{"compound": "Ba₄US₆", "space_group": "R-3c", "method": "r2SCAN+rVV10", "effective mass of electrons [m0]": 3.90}
{"compound": "V2Pd6Cu", "space_group": "Fmmm", "method": "r²SCAN", "incompressibility [GPa]": 177}
{"compound": "Nb₅V", "space_group": "C2/m", "method": "r²SCAN", "ρ [g cm⁻³]": 8.17, "E_compound − E_competing phases [meV/atom]": 37, "cohesion energy [eV per atom]": 6.12, "total density of states (TDOS) at E_F [per eV per atom]": 1.18}
{"compound": "F-43m aluminum phosphide (100)/P6₃mc indium nitride (10-10) heterointerface", "method": "r2SCAN+rVV10 with HSE06 band edges", "ΔE_v (AlP relative to InN) [eV]": 0.380, "ΔE_c (AlP relative to InN) [eV]": 1.96}
{"compound": "YbRe₃O₁₂", "space_group": "P6₃/m", "method": "HSE06", "computed E_g (direct) [eV]": 4.52}
{"compound": "NiFe2GaTe2", "space_group": "P63/mmc", "system": "double counting: fixed, bands: r2scan, kelvin: 600, wavelength: 5000", "method": "r2SCAN+DMFT at 600 K with no U on the anions and a fixed double counting", "band gap in the paramagnetic state (DMFT optics) [eV]": 0.0, "reflectivity at 5000 nm (DMFT) [%]": 77, "DMFT absorption coefficient at 5000 nm [per μm]": 21.1, "optical spectral weight ratio SW_DMFT/SW_band (0.5 eV cutoff) [%]": 68, "DMFT solar absorptance of a flat surface [%]": 53, "T_vis of a 10 nm metal film from DMFT [%]": 38}
{"compound": "Ca3GaAlSi2", "space_group": "Imm2", "method": "r²SCAN", "incompressibility [GPa]": 54}
{"compound": "GaAlCl4", "space_group": "Pnna", "method": "r2SCAN+rVV10", "energy above the convex hull [meV/atom]": 30, "cohesion energy [eV per atom]": 3.53, "ρ [g cm⁻³]": 2.52}